Computed values

At the PBEsol level, In3ScN4 (space group Pm) shows a volume of the conventional unit cell of 121.0 Å³ and a number of formula units Z of 1.

At the BLYP level, NbVBr<sub>6</sub> (space group #139) shows a cell volume (Z = 2) of 590.3 Å³ and a volume per atom of 36.89 Å³.

At the PBEsol level, NbMoO<sub>5</sub> (space group #107) shows a volume of the unit cell (14 atoms) of 251.3 Å³ and a volume per atom of 17.95 Å³.

At the r2SCAN level, ZnWSiN<sub>4</sub> (space group #33) shows a cell volume V (Z = 4) of 361.8 Å³.

At the r2SCAN+rVV10 level, PtSnSe (space group #29) shows a cell volume of 248.9 Å³ and a number of formula units Z of 4.

According to r2SCAN+rVV10, MgCdZn<sub>2</sub>Se<sub>4</sub> (space group #121) has a cell volume of 395.4 Å³ and a number of atoms in the cell of 16.

At the PBE level, TiCoIrAl (space group #47) shows a volume of the unit cell of 54.27 Å³ and a number of atoms in the cell of 4.

At the r2SCAN level, MgFe7V4O16 (space group P2/m) shows a volume of the conventional unit cell of 292.9 Å³, a number of formula units Z of 1 and a volume per atom of 10.46 Å³.

At the r2SCAN level, lithium gallium sulfide (LiGaS<sub>2</sub>) (space group #33) shows a volume of the conventional unit cell of 321.0 Å³ and a number of atoms in the cell of 16.

At the MACE-MPA-0 (machine-learned potential) level, TaZrGe2 (space group P4/mmm) shows a unit cell volume (4 atoms) of 75.62 Å³.

At the r2SCAN level, anti-ThCr2Si2-type Er<sub>2</sub>BiO<sub>2</sub> shows a conventional cell volume of 194.6 Å³ and a number of atoms in the cell of 10.

At the PBEsol level, Cs<sub>2</sub>Rb<sub>2</sub>BeAsP (space group #160) shows a volume of the unit cell (hexagonal axes, 21 atoms) of 801.2 Å³.

At the LDA level, indium(III) antimonide (InSb) (space group #63) shows a conventional cell volume of 649.9 Å³ and a number of formula units Z of 12.

According to TPSS, Na2Hg2AsP (space group P-4m2) has a unit cell volume of 141.4 Å³ and a number of atoms in the cell of 6.

According to r2SCAN, Y<sub>2</sub>NiVO<sub>6</sub> (space group #14) has a volume of the unit cell of 219.2 Å³, a number of atoms in the cell of 20 and a volume per atom of 10.96 Å³.

At the PBEsol level, Rb3KCl8F4 (space group I4/mmm) shows a cell volume of 828.1 Å³, a number of formula units Z of 2 and a volume per atom of 25.88 Å³.

At the PBE level, PuPd<sub>3</sub>B<sub>2</sub> (space group #191) shows a conventional cell volume (6 atoms) of 85.26 Å³.

At the r2SCAN level, Y<sub>4</sub>B (space group #166) shows a cell volume V (hexagonal axes) of 433.5 Å³ and a number of formula units Z of 3.

According to r2SCAN, CuAc2O4 (space group I4/mmm) has a unit-cell volume of 220.8 Å³ and a number of atoms in the cell of 14.

According to r2SCAN, Ta2Nb3Mo2 (space group C2/m) has a volume of the conventional unit cell (14 atoms) of 241.6 Å³.

According to HSE06, K<sub>2</sub>SrZn<sub>2</sub>Se<sub>3</sub>S (space group #8) has a unit cell volume (Z = 2) of 515.9 Å³ and a volume per atom of 28.66 Å³.

At the r2SCAN+D4 level, La<sub>4</sub>GeTe<sub>4</sub> (space group #64) shows a volume of the unit cell of 1162 Å³, a number of atoms in the cell of 36 and a volume per atom of 32.27 Å³.

At the LDA level, wurtzite GaSb (space group P63mc) shows a unit cell volume (4 atoms) of 112.4 Å³.

According to PBE+D3, yttrium tritelluride (YTe<sub>3</sub>) (space group #63) has a unit cell volume (Z = 4) of 463.2 Å³.